{"formula": "C7H6ClNS", "sg": "P-1", "xc": "HSE", "calculated direct band gap [eV]": 3.16, "calculated Eg (with SOC) [eV]": 3.16}
{"formula": "Ca6Zn2Ga", "sg": "Immm", "xc": "r²SCAN", "plasma energy [eV]": 2.41, "Fermi-surface rms average of vF [×10⁵ m/s]": 3.53, "bulk resistivity × electron mean free path [×10⁻¹⁶ Ω m²]": 32.9, "minimum plasma energy ħω_p [eV]": 2.20, "largest intraband plasma frequency [eV]": 2.67, "resistivity scaling figure of merit ρλ for the best axis [×10⁻¹⁶ Ω m²]": 27.0}
{"formula": "Na2TbTmSe4", "sg": "P2/m", "xc": "r²SCAN+rVV10", "heat of formation [eV atom⁻¹]": -2.0}
{"formula": "InGa5N6", "sg": "P3m1", "xc": "r²SCAN+SOC", "remark": "doubtful: it includes the strain energy of another functional's geometry", "heat of formation [eV atom⁻¹]": -0.5}